Computed values

We ran r²SCAN+U on Sr2FeSnO6 (space group P4/mmm) and found that its interband part of Im ε(ω) at a photon energy of 0.5 eV is 0.93, its interband part of Im ε(ω) at a photon energy of 0.75 eV is 1.1, its interband part of Im ε(ω) at a photon energy of 1 eV is 0.90, its interband part of Im ε(ω) at a photon energy of 1.25 eV is 2.1, its interband part of Im ε(ω) at a photon energy of 1.5 eV is 2.1 and its interband part of Im ε(ω) at a photon energy of 2 eV is 2.9.
When cubic Ba2 Mg6 Pd1 Zn1 (space group No. 225) is calculated with r2SCAN, the interband part of Im ε(ω) at a photon energy of 0.5 eV is 22, the interband part of Im ε(ω) at a photon energy of 0.75 eV is 22, the interband part of Im ε(ω) at a photon energy of 1 eV is 22, the interband part of Im ε(ω) at a photon energy of 1.25 eV is 23, the interband part of Im ε(ω) at a photon energy of 1.5 eV is 23 and the interband part of Im ε(ω) at a photon energy of 2 eV is 19.
We ran r2SCAN on tetragonal Ga3 Ge1 Pt12 (space group No. 123) and found that its interband part of Im ε(ω) at a photon energy of 3 eV is 20 and its interband part of Im ε(ω) at a photon energy of 5 eV is 6.6.
When tetragonal Co4 Ga5 Ir1 (space group No. 123) is calculated with r2SCAN, the interband part of Im ε(ω) at a photon energy of 0.5 eV is 39, the interband part of Im ε(ω) at a photon energy of 0.75 eV is 25, the interband part of Im ε(ω) at a photon energy of 1 eV is 21, the interband part of Im ε(ω) at a photon energy of 1.25 eV is 19, the interband part of Im ε(ω) at a photon energy of 1.5 eV is 18 and the interband part of Im ε(ω) at a photon energy of 2 eV is 16.
We ran r2SCAN on monoclinic Ba3 Ga2 Zn2 (space group No. 12) and found that its interband part of Im ε(ω) at a photon energy of 0.5 eV is 37, its interband part of Im ε(ω) at a photon energy of 0.75 eV is 34, its interband part of Im ε(ω) at a photon energy of 1 eV is 30, its interband part of Im ε(ω) at a photon energy of 1.25 eV is 26, its interband part of Im ε(ω) at a photon energy of 1.5 eV is 21 and its interband part of Im ε(ω) at a photon energy of 2 eV is 11.
We ran r2SCAN on tetragonal Al1 Co2 Zn1 (space group No. 123) and found that its interband part of Im ε(ω) at a photon energy of 0.5 eV is 49, its interband part of Im ε(ω) at a photon energy of 0.75 eV is 58, its interband part of Im ε(ω) at a photon energy of 1 eV is 31, its interband part of Im ε(ω) at a photon energy of 1.25 eV is 26, its interband part of Im ε(ω) at a photon energy of 1.5 eV is 25 and its interband part of Im ε(ω) at a photon energy of 2 eV is 21.
When Hf4AuSb (space group C2/m) is calculated with r2SCAN, the interband part of Im ε(ω) at a photon energy of 0.5 eV is 26, the interband part of Im ε(ω) at a photon energy of 0.75 eV is 27, the interband part of Im ε(ω) at a photon energy of 1 eV is 27, the interband part of Im ε(ω) at a photon energy of 1.25 eV is 25, the interband part of Im ε(ω) at a photon energy of 1.5 eV is 27 and the interband part of Im ε(ω) at a photon energy of 2 eV is 20.
We ran r2SCAN on SrIr3Si2 (space group P6/mmm) and found that its interband part of Im ε(ω) at a photon energy of 3 eV is 7.3 and its interband part of Im ε(ω) at a photon energy of 5 eV is 4.9.
We ran r2SCAN on tetragonal Hg1 Pd5 Se1 (space group No. 123) and found that its interband part of Im ε(ω) at a photon energy of 0.5 eV is 31, its interband part of Im ε(ω) at a photon energy of 0.75 eV is 65, its interband part of Im ε(ω) at a photon energy of 1 eV is 62, its interband part of Im ε(ω) at a photon energy of 1.25 eV is 43, its interband part of Im ε(ω) at a photon energy of 1.5 eV is 36 and its interband part of Im ε(ω) at a photon energy of 2 eV is 22.
When rhombohedral Ir1 Sc3 Zn8 (space group No. 160) is calculated with r2SCAN, the interband part of Im ε(ω) at a photon energy of 0.5 eV is 77, the interband part of Im ε(ω) at a photon energy of 0.75 eV is 52, the interband part of Im ε(ω) at a photon energy of 1 eV is 32, the interband part of Im ε(ω) at a photon energy of 1.25 eV is 31, the interband part of Im ε(ω) at a photon energy of 1.5 eV is 28 and the interband part of Im ε(ω) at a photon energy of 2 eV is 20.
When hexagonal Pt1 Rh2 Sn3 Y3 (space group No. 189) is calculated with r2SCAN, the interband part of Im ε(ω) at a photon energy of 3 eV is 15 and the interband part of Im ε(ω) at a photon energy of 5 eV is 8.6.
When HfZrIr4Zn2 (space group P4/mmm) is calculated with r2SCAN, the interband part of Im ε(ω) at a photon energy of 3 eV is 17 and the interband part of Im ε(ω) at a photon energy of 5 eV is 13.
We ran r²SCAN+rVV10 on monoclinic Sb1 Sc4 Te4 (space group No. 12) and found that its interband part of Im ε(ω) at a photon energy of 3 eV is 10 and its interband part of Im ε(ω) at a photon energy of 5 eV is 6.7.
We ran r2SCAN on cubic Al1 Ni1 Sn1 (space group No. 216) and found that its interband part of Im ε(ω) at a photon energy of 0.5 eV is 24, its interband part of Im ε(ω) at a photon energy of 0.75 eV is 5.2, its interband part of Im ε(ω) at a photon energy of 1 eV is 2.3, its interband part of Im ε(ω) at a photon energy of 1.25 eV is 1.8, its interband part of Im ε(ω) at a photon energy of 1.5 eV is 3.2 and its interband part of Im ε(ω) at a photon energy of 2 eV is 6.6.
We ran r2SCAN on trigonal As2 In1 Zn2 (space group No. 164) and found that its interband part of Im ε(ω) at a photon energy of 3 eV is 28 and its interband part of Im ε(ω) at a photon energy of 5 eV is 7.8.
When Y2CoRh (space group P4/mmm) is calculated with r2SCAN, the interband part of Im ε(ω) at a photon energy of 3 eV is 12 and the interband part of Im ε(ω) at a photon energy of 5 eV is 8.4.